InAlO3 (indium aluminum oxide) [C2/m] | DFT-PBEsol | volume of the conventional unit cell (Z = 4) 235.6 Å³
TlFeSe2 [C2/m] | DFT-r2SCAN | volume of the conventional unit cell (16 atoms) 435.0 Å³
intermetallic LaIrAl3 [I4mm] | N12 | volume of the conventional unit cell 196.1 Å³ | number of atoms in the cell 10
Zn2Hg2S3Te [Pmmm] | SevenNet-l3i5 (machine-learned potential) | volume of the conventional unit cell 173.1 Å³ | number of formula units Z 1 | volume per atom 21.64 Å³
tetragonal PbTiO3 | DFT-PBEsol (remark: doubtful: it relaxed to a cell whose proportions differ from the given one's by over 8%) | volume of the conventional unit cell 62.65 Å³ | number of atoms in the cell 5
Cs2RbPdF6 (cesium rubidium palladium fluoride) [I4/mmm] | DFT-r2SCAN | volume of the conventional unit cell (Z = 2) 406.6 Å³ | volume per atom 20.33 Å³
TiNbMo2N4 (titanium niobium molybdenum nitride) [Cm] | DFT-PBEsol | volume of the conventional unit cell 158.9 Å³ | number of atoms in the cell 16
Cd6ZrO8 (cadmium zirconium oxide) [Fm-3m] | DFT-r2SCAN | volume of the conventional unit cell 829.4 Å³ | number of atoms in the cell 60
CaZn2SiAs [I4mm] | TM | volume of the conventional unit cell (10 atoms) 184.5 Å³
intermetallic ZrAg3 [Pmmn] | DFT-r2SCAN | volume of the conventional unit cell (Z = 2) 146.2 Å³
intermetallic Ru3Co4Sn2 [P-3m1] | PET-OMat-S (machine-learned potential) (remark: not the ground state) | volume of the conventional unit cell (9 atoms) 126.5 Å³ | volume per atom 14.06 Å³
SrGaSiH [P3m1] | PBE+D3(BJ) | volume of the conventional unit cell 73.51 Å³ | number of formula units Z 1
CuBe2GaTe4 (copper beryllium gallium telluride) [I-42m] | DFT-r2SCAN | volume of the conventional unit cell 398.9 Å³ | number of atoms in the cell 16 | volume per atom 24.93 Å³
intermetallic CaGa2Sn [Pnma] | PET-OMAD-S (machine-learned potential) | volume of the conventional unit cell (Z = 4) 366.4 Å³
intermetallic OsIn3 [P4_2/mnm] | DFT-PBEsol | volume of the conventional unit cell 357.6 Å³ | number of atoms in the cell 16 | volume per atom 22.35 Å³
K4Ca4Bi3As [I4mm] | DFT-PBEsol | volume of the conventional unit cell (24 atoms) 911.7 Å³
Al3InSb4 [P-43m] | DFT-PBE | volume of the conventional unit cell 253.3 Å³ | number of formula units Z 1
BaCaSi (barium calcium silicide) [Pnma] | DFT-r2SCAN | volume of the conventional unit cell 397.0 Å³ | number of formula units Z 4
intermetallic SrZn2Al4 [Cmmm] | DFT-r2SCAN | volume of the conventional unit cell 268.2 Å³ | number of atoms in the cell 14
K2PtF6 (potassium platinum fluoride) [P-3m1] | r2SCAN+rVV10 | volume of the conventional unit cell (Z = 1) 127.4 Å³
BiReO4 (bismuth rhenium oxide) [Cmcm] | DFT-r2SCAN | volume of the conventional unit cell 318.7 Å³ | number of atoms in the cell 24 | volume per atom 13.28 Å³
Sr3Tm2Si5 [Cmcm] | DFT-r2SCAN | volume of the conventional unit cell 981.6 Å³ | number of formula units Z 4 | volume per atom 24.54 Å³
HfMoSe2Te2 [P2/m] | rVV10 | volume of the conventional unit cell (Z = 1) 155.1 Å³
B3N2P [Imm2] | SCAN+rVV10 | volume of the conventional unit cell 91.97 Å³ | number of formula units Z 2